Cu4Al (space group P213, No. 198), Pb_Al, 25% Pb substitution / TM / density of states within about 0.4 eV of the Fermi level 0.243 states/eV per atom
Ca2RuRh3Si4 (space group P-4m2, No. 115) / HSE06 / density of states within about 0.4 eV of the Fermi level 0.278 states/eV per atom
V5Al (space group C2/m) / r2SCAN+rVV10 / density of states within about 0.4 eV of the Fermi level 0.982 states/eV per atom
L12 VCo3 / LDA (VWN) / density of states within about 0.4 eV of the Fermi level 1.019 states/eV per atom
LaZnHfAs3 (space group P21/m, No. 11), +1.2% axial strain in the [001] direction / PBEsol / density of states within about 0.4 eV of the Fermi level 0.149 states/eV per atom / energy relative to the unstrained cell 0.853 meV/atom / uniaxial stress, positive in tension 1.046 GPa
ordered BaMg2Zn0.5Cd0.5Cu (space group P4mm, No. 99) / r2SCAN+rVV10 (remark: doubtful) / density of states within about 0.4 eV of the Fermi level 0.580 states/eV per atom
PdAuNiSn2 (space group P3m1, No. 156), Bi_Sn (next to 3 Ni and 3 Pd), 1 in every 12 substituted / r2SCAN+SOC / density of states within about 0.4 eV of the Fermi level 0.361 states/eV per atom
InGa5N5Sb (space group P3m1, No. 156), neutral F_i, 36-site supercell / SOGGA / density of states within about 0.4 eV of the Fermi level 0.098 states/eV per atom